| Crystal | Symmetry | Theory | Result |
|---|---|---|---|
| Ti4Ir3Zn | Fmmm, #69 | r2SCAN | volume of the unit cell (Z = 4) 476.8 Å³; volume per atom 14.90 Å³ |
| C9H5N | P-1 | PET-OMAD-S+D3(BJ) (machine-learned potential) | volume of the unit cell 313.8 Å³; number of formula units Z 2 |
| ZrWMo4N6 | P3m1, #156 | PET-MAD-S 1.6 (machine-learned potential) | volume of the unit cell 124.4 Å³; number of formula units Z 1 |
| GeSi8 | I41/amd | r2SCAN | volume of the unit cell 733.7 Å³; number of formula units Z 4 |